Simulation summary

When holes in Zn3(BO3)2 (P-1) is calculated with HSE06 + SOC, the thermopower at 900 K for a doping level of 1e+18 cm⁻³ is 774 μV/K, the thermopower at 900 K for a doping level of 1e+19 cm⁻³ is 576 μV/K, the thermopower at 900 K for a doping level of 1e+20 cm⁻³ is 378 μV/K and the thermopower at 900 K for a doping level of 1e+21 cm⁻³ is 179 μV/K.
When p-type transport in triclinic C₁₆H₁₄CdN₆S₄ (P1̄) is calculated with HSE06 + SOC (remark: The holes are so heavy that they may hop rather than move in bands, which the calculation assumes), the thermopower at 300 K for a doping level of 1e+18 cm⁻³ is 715 μV/K, the thermopower at 300 K for a doping level of 1e+19 cm⁻³ is 517 μV/K, the thermopower at 300 K for a doping level of 1e+20 cm⁻³ is 320 μV/K and the thermopower at 300 K for a doping level of 1e+21 cm⁻³ is 135 μV/K.
We ran r²SCAN on MnZr5N6 (C2/m) and found that its shear modulus μ is 151 GPa, its tensile modulus is 375 GPa, its lateral contraction ratio ν is 0.25, its volumetric mass density is 6.93 g/cm^3, its bulk modulus −V(∂P/∂V) is 246 GPa and its universal anisotropy factor AU is 0.08.
We ran r²SCAN on MgO (Ibam) and found that its ⟨V_Bader⟩(Mg) is 4.8 Å^3 and its ⟨V_Bader⟩(O) is 17.8 Å^3.
When the (0001) surface of Ce5AgSn3 (P63/mcm) (ending in Ce3Sn3 over Ce2Ag and, on the other side, ending in Ce2Ag over Ce3Sn3) is calculated with r²SCAN, the average surface energy is 0.85 J/m2 and the directionally averaged mean tensile surface stress f is 0.5 N/m.
We ran r²SCAN on orthorhombic Sn₂Ta (Fddd) and found that its root-mean-square displacement of Ta along one axis at 0 K is 0.028 Å and its root-mean-square displacement of Sn along one axis at 0 K is 0.039 Å.
We ran r²SCAN with HSE06 band edges on the Zr_Y defect in spinel MgY₂S₄ (remark: further charges may be stable) and found that its zero-phonon line for hole capture in charge state 0 is 2.21 eV, its lattice relaxation energy for hole capture by the 0 charge state is 0.36 eV, its mean energy of the phonons coupled to hole capture by a centre of charge 0 is 38 meV, its lower limit on the Huang–Rhys factor for hole capture by a center of charge 0 is 9.6, its classical activation energy for non-radiative capture of a hole by the defect with charge 0 is 2.36 eV and its vertical emission energy for radiative hole capture by the 0 state is 1.85 eV.
When tetragonal Ga₃Cu₄PdLa₂ (P4̄m2) is calculated with r²SCAN, the main component Vzz of the EFG tensor at La is -4.14 ×10²¹ V/m², the ηQ(La) is 0.23, the absolute value of the nuclear quadrupole coupling constant of lanthanum is 20.6 MHz, the highest NQR transition frequency for La is 4.39 MHz, the main component Vzz of the EFG tensor at Pd is 7.17 ×10²¹ V/m² and the ηQ(Pd) is 0.00.
When rhombohedral Sb₃AsTe₃ (R3̄m) is calculated with r²SCAN+rVV10, the net magnetization is 0.00 μB/atom.
We ran r²SCAN on tetragonal Pd₁₂ZrY₃ (P4/mmm) and found that its interband contribution to ε2 at 0.5 eV is 15, its interband contribution to ε2 at 0.75 eV is 4.0, its interband contribution to ε2 at 1 eV is 4.6, its interband contribution to ε2 at 1.25 eV is 7.5, its interband contribution to ε2 at 1.5 eV is 5.8 and its interband contribution to ε2 at 2 eV is 25.
We ran HSE on a neutral Au-on-Hf antisite in HfZrAu2Ge4 (P4mm) (32-atom cell, from the pure elements) (remark: doubtful: it includes the strain energy of another functional's geometry) and found that its formation energy is 3.24 eV.
We ran r²SCAN+rVV10 on rhombohedral YTlNa₂Cl₆ (R3̄) and found that its me* (∥ ab) is 1.6 m0 and its electron effective mass me* along the c direction is 1.4 m0.